Simulation summary

At the HSE06+SOC level, conduction-band electrons in ordered Sb<sub>2</sub>Se<sub>1.5</sub>S<sub>1.5</sub> in No. 11 shows a peak thermoelectric power factor per relaxation time at 300 K of 7.4 ×10¹⁰ W/(m K² s), a peak thermoelectric power factor per relaxation time at 600 K of 15 ×10¹⁰ W/(m K² s) and a peak thermoelectric power factor per relaxation time at 900 K of 24 ×10¹⁰ W/(m K² s).
At the HSE06+SOC level, holes in Al5P3Se3 in Pmm2 shows a peak thermoelectric power factor per relaxation time at 300 K of 7.8 ×10¹⁰ W/(m K² s), a peak thermoelectric power factor per relaxation time at 600 K of 16 ×10¹⁰ W/(m K² s) and a peak thermoelectric power factor per relaxation time at 900 K of 21 ×10¹⁰ W/(m K² s).
At the HSE06 level, conduction-band electrons in NdCuOTe in No. 129 shows a peak thermoelectric power factor per relaxation time at 300 K of 22 ×10¹⁰ W/(m K² s), a peak thermoelectric power factor per relaxation time at 600 K of 51 ×10¹⁰ W/(m K² s) and a peak thermoelectric power factor per relaxation time at 900 K of 77 ×10¹⁰ W/(m K² s).
At the HSE06+SOC level, conduction-band electrons in Zn<sub>3</sub>In<sub>2</sub>F<sub>8</sub> in No. 12 shows a peak thermoelectric power factor per relaxation time at 300 K of 14 ×10¹⁰ W/(m K² s), a peak thermoelectric power factor per relaxation time at 600 K of 40 ×10¹⁰ W/(m K² s) and a peak thermoelectric power factor per relaxation time at 900 K of 65 ×10¹⁰ W/(m K² s).
At the r²SCAN+SOC level, holes in TaP in No. 109 (remark: The undoped crystal's own electrons and holes change the coefficient by 10 μV/K or more up to 10²⁰ per cm³ at 300 K, up to 10²⁰ at 600 K and up to 10²¹ at 900 K, and the second set's often at heavier doping and lower temperature too. Those values, of which some even have their sign reversed, hang on the overlap, and on giving electrons and holes the same relaxation time. r2SCAN can close a real gap. HSE06 gives these bands no gap) shows a peak thermoelectric power factor per relaxation time at 300 K of 8.4 ×10¹⁰ W/(m K² s), a peak thermoelectric power factor per relaxation time at 600 K of 25 ×10¹⁰ W/(m K² s) and a peak thermoelectric power factor per relaxation time at 900 K of 39 ×10¹⁰ W/(m K² s).
At the r²SCAN+SOC level, electrons in HfW2O8 in P-3m1 shows a peak thermoelectric power factor per relaxation time at 300 K of 6.1 ×10¹⁰ W/(m K² s), a peak thermoelectric power factor per relaxation time at 600 K of 18 ×10¹⁰ W/(m K² s) and a peak thermoelectric power factor per relaxation time at 900 K of 33 ×10¹⁰ W/(m K² s).
At the r²SCAN+SOC level, holes in monoclinic β-MoO<sub>3</sub> shows a peak thermoelectric power factor per relaxation time at 300 K of 30 ×10¹⁰ W/(m K² s), a peak thermoelectric power factor per relaxation time at 600 K of 51 ×10¹⁰ W/(m K² s) and a peak thermoelectric power factor per relaxation time at 900 K of 62 ×10¹⁰ W/(m K² s).
According to r²SCAN+SOC, holes in cinnabar-type HgSe (remark: The undoped crystal's own electrons and holes change the coefficient by 10 μV/K or more up to 10¹⁸ per cm³ at 900 K, and the second set's often at heavier doping and lower temperature too. Those values hang on the gap, and on giving electrons and holes the same relaxation time. r2SCAN usually makes a gap too narrow. HSE06 gives these bands a gap of 1.40 eV) has a peak thermoelectric power factor per relaxation time at 300 K of 12 ×10¹⁰ W/(m K² s), a peak thermoelectric power factor per relaxation time at 600 K of 29 ×10¹⁰ W/(m K² s) and a peak thermoelectric power factor per relaxation time at 900 K of 45 ×10¹⁰ W/(m K² s).
At the r²SCAN+SOC level, conduction-band electrons in portlandite (Ca(OH)<sub>2</sub>) shows a peak thermoelectric power factor per relaxation time at 300 K of 2.9 ×10¹⁰ W/(m K² s), a peak thermoelectric power factor per relaxation time at 600 K of 8.1 ×10¹⁰ W/(m K² s) and a peak thermoelectric power factor per relaxation time at 900 K of 15 ×10¹⁰ W/(m K² s).
According to HSE06+SOC, conduction-band electrons in La<sub>2</sub>HfN<sub>2</sub>Se<sub>2</sub> in No. 139 has a peak thermoelectric power factor per relaxation time at 300 K of 8.0 ×10¹⁰ W/(m K² s), a peak thermoelectric power factor per relaxation time at 600 K of 19 ×10¹⁰ W/(m K² s) and a peak thermoelectric power factor per relaxation time at 900 K of 31 ×10¹⁰ W/(m K² s).
According to HSE06+SOC, conduction-band electrons in orthorhombic CaHfO<sub>3</sub> has a peak thermoelectric power factor per relaxation time at 300 K of 8.8 ×10¹⁰ W/(m K² s), a peak thermoelectric power factor per relaxation time at 600 K of 32 ×10¹⁰ W/(m K² s) and a peak thermoelectric power factor per relaxation time at 900 K of 56 ×10¹⁰ W/(m K² s).
According to HSE06+SOC, conduction-band electrons in Rh<sub>3</sub>InSnSe<sub>2</sub> in No. 166 has a peak thermoelectric power factor per relaxation time at 300 K of 6.7 ×10¹⁰ W/(m K² s), a peak thermoelectric power factor per relaxation time at 600 K of 20 ×10¹⁰ W/(m K² s) and a peak thermoelectric power factor per relaxation time at 900 K of 24 ×10¹⁰ W/(m K² s).
At the HSE06+SOC level, holes in MgZn<sub>2</sub>(AsO<sub>4</sub>)<sub>2</sub> in No. 14 shows a peak thermoelectric power factor per relaxation time at 300 K of 17 ×10¹⁰ W/(m K² s), a peak thermoelectric power factor per relaxation time at 600 K of 18 ×10¹⁰ W/(m K² s) and a peak thermoelectric power factor per relaxation time at 900 K of 17 ×10¹⁰ W/(m K² s).
According to r²SCAN+SOC, electrons in NiAs-type MgSe in P63/mmc has a maximum PF/τ at 300 K with a Seebeck coefficient of at least 100 μV/K in magnitude of 5.6 ×10¹⁰ W/(m K² s) and a maximum PF/τ at 600 K with a Seebeck coefficient of at least 100 μV/K in magnitude of 51 ×10¹⁰ W/(m K² s).
According to HSE06+SOC, holes in SiP in No. 166 has a peak thermoelectric power factor per relaxation time at 300 K of 5.5 ×10¹⁰ W/(m K² s), a peak thermoelectric power factor per relaxation time at 600 K of 14 ×10¹⁰ W/(m K² s) and a peak thermoelectric power factor per relaxation time at 900 K of 24 ×10¹⁰ W/(m K² s).
At the r²SCAN+SOC level, conduction-band electrons in Zn<sub>3</sub>N<sub>2</sub> in No. 206 (remark: The undoped crystal's own electrons and holes change the coefficient by 10 μV/K or more up to 10¹⁸ per cm³ at 600 K and up to 10¹⁹ at 900 K, and the second set's often at heavier doping and lower temperature too. Those values hang on the gap, and on giving electrons and holes the same relaxation time. r2SCAN usually makes a gap too narrow. HSE06 gives these bands a gap of 0.93 eV) shows a maximum PF/τ at 300 K with a Seebeck coefficient of at least 100 μV/K in magnitude of 0.54 ×10¹⁰ W/(m K² s) and a maximum PF/τ at 600 K with a Seebeck coefficient of at least 100 μV/K in magnitude of 1.5 ×10¹⁰ W/(m K² s).
At the HSE06 level, holes in rock-salt DyP shows a peak thermoelectric power factor per relaxation time at 300 K of 2.5 ×10¹⁰ W/(m K² s), a peak thermoelectric power factor per relaxation time at 600 K of 7.7 ×10¹⁰ W/(m K² s) and a peak thermoelectric power factor per relaxation time at 900 K of 14 ×10¹⁰ W/(m K² s).
At the r²SCAN+SOC level, conduction-band electrons in SrAl<sub>2</sub>S<sub>4</sub> in No. 66 shows a maximum PF/τ at 300 K with a Seebeck coefficient of at least 100 μV/K in magnitude of 6.8 ×10¹⁰ W/(m K² s).
According to HSE06+SOC, electrons in MgIn2Te4 in I-4 has a maximum PF/τ at 300 K with a Seebeck coefficient of at least 100 μV/K in magnitude of 2.1 ×10¹⁰ W/(m K² s) and a maximum PF/τ at 600 K with a Seebeck coefficient of at least 100 μV/K in magnitude of 31 ×10¹⁰ W/(m K² s).
According to r²SCAN+SOC, electrons in Ca2YBiO6 in R3 has a peak thermoelectric power factor per relaxation time at 300 K of 11 ×10¹⁰ W/(m K² s), a peak thermoelectric power factor per relaxation time at 600 K of 28 ×10¹⁰ W/(m K² s) and a peak thermoelectric power factor per relaxation time at 900 K of 36 ×10¹⁰ W/(m K² s).
At the HSE06+SOC level, conduction-band electrons in ZnAl<sub>10</sub>O<sub>16</sub> in No. 160 shows a peak thermoelectric power factor per relaxation time at 300 K of 2.6 ×10¹⁰ W/(m K² s), a peak thermoelectric power factor per relaxation time at 600 K of 7.2 ×10¹⁰ W/(m K² s) and a peak thermoelectric power factor per relaxation time at 900 K of 13 ×10¹⁰ W/(m K² s).
At the HSE06+SOC level, electrons in SnNb2O6 in R3 (remark: The electrons are so heavy that they may hop rather than move in bands, which the calculation assumes) shows a peak thermoelectric power factor per relaxation time at 300 K of 4.2 ×10¹⁰ W/(m K² s), a peak thermoelectric power factor per relaxation time at 600 K of 2.8 ×10¹⁰ W/(m K² s) and a peak thermoelectric power factor per relaxation time at 900 K of 3.1 ×10¹⁰ W/(m K² s).
At the r²SCAN+SOC level, holes in Mg6Ge2Si in Immm (remark: The undoped crystal's own electrons and holes change the coefficient by 10 μV/K or more up to 10¹⁹ per cm³ at 600 K and up to 10²⁰ at 900 K, and the second set's often at heavier doping and lower temperature too. Those values, of which some even have their sign reversed, hang on the gap, and on giving electrons and holes the same relaxation time. r2SCAN usually makes a gap too narrow. HSE06 gives these bands a gap of 0.47 eV) shows a peak thermoelectric power factor per relaxation time at 300 K of 17 ×10¹⁰ W/(m K² s), a peak thermoelectric power factor per relaxation time at 600 K of 50 ×10¹⁰ W/(m K² s) and a peak thermoelectric power factor per relaxation time at 900 K of 89 ×10¹⁰ W/(m K² s).
At the HSE06+SOC level, holes in Sr2MgAsP in Cmc21 shows a maximum PF/τ at 300 K with a Seebeck coefficient of at least 100 μV/K in magnitude of 4.4 ×10¹⁰ W/(m K² s).
According to r²SCAN+SOC, electrons in MgCdTe2 in P3m1 has a maximum PF/τ at 900 K with a Seebeck coefficient of at least 100 μV/K in magnitude of 7.5 ×10¹⁰ W/(m K² s).
At the r²SCAN+SOC level, conduction-band electrons in Sr(N<sub>3</sub>)<sub>2</sub> in No. 70 shows a peak thermoelectric power factor per relaxation time at 300 K of 4.7 ×10¹⁰ W/(m K² s), a peak thermoelectric power factor per relaxation time at 600 K of 12 ×10¹⁰ W/(m K² s) and a peak thermoelectric power factor per relaxation time at 900 K of 20 ×10¹⁰ W/(m K² s).
According to HSE06+SOC, holes in BaTi(AsO<sub>4</sub>)<sub>2</sub> in No. 12 has a peak thermoelectric power factor per relaxation time at 300 K of 18 ×10¹⁰ W/(m K² s), a peak thermoelectric power factor per relaxation time at 600 K of 31 ×10¹⁰ W/(m K² s) and a peak thermoelectric power factor per relaxation time at 900 K of 37 ×10¹⁰ W/(m K² s).
According to HSE06+SOC, holes in double perovskite Sr<sub>2</sub>InSbO<sub>6</sub> has a peak thermoelectric power factor per relaxation time at 300 K of 16 ×10¹⁰ W/(m K² s), a peak thermoelectric power factor per relaxation time at 600 K of 27 ×10¹⁰ W/(m K² s) and a peak thermoelectric power factor per relaxation time at 900 K of 28 ×10¹⁰ W/(m K² s).
According to r²SCAN+SOC, holes in Ba<sub>2</sub>Ag<sub>2</sub>ZnO<sub>2</sub>Se<sub>2</sub> in No. 64 has a peak thermoelectric power factor per relaxation time at 300 K of 5.4 ×10¹⁰ W/(m K² s), a peak thermoelectric power factor per relaxation time at 600 K of 16 ×10¹⁰ W/(m K² s) and a peak thermoelectric power factor per relaxation time at 900 K of 26 ×10¹⁰ W/(m K² s).
At the HSE06+SOC level, holes in AgCd<sub>2</sub>AlS<sub>4</sub> in No. 121 shows a peak thermoelectric power factor per relaxation time at 300 K of 31 ×10¹⁰ W/(m K² s), a peak thermoelectric power factor per relaxation time at 600 K of 45 ×10¹⁰ W/(m K² s) and a peak thermoelectric power factor per relaxation time at 900 K of 51 ×10¹⁰ W/(m K² s).
At the r²SCAN+SOC level, conduction-band electrons in SrTiSiO<sub>5</sub> in No. 15 shows a peak thermoelectric power factor per relaxation time at 300 K of 23 ×10¹⁰ W/(m K² s), a peak thermoelectric power factor per relaxation time at 600 K of 39 ×10¹⁰ W/(m K² s) and a peak thermoelectric power factor per relaxation time at 900 K of 49 ×10¹⁰ W/(m K² s).
At the HSE06+SOC level, conduction-band electrons in InAl<sub>2</sub>Sb<sub>3</sub> in No. 9 shows a peak thermoelectric power factor per relaxation time at 300 K of 20 ×10¹⁰ W/(m K² s), a peak thermoelectric power factor per relaxation time at 600 K of 65 ×10¹⁰ W/(m K² s) and a peak thermoelectric power factor per relaxation time at 900 K of 110 ×10¹⁰ W/(m K² s).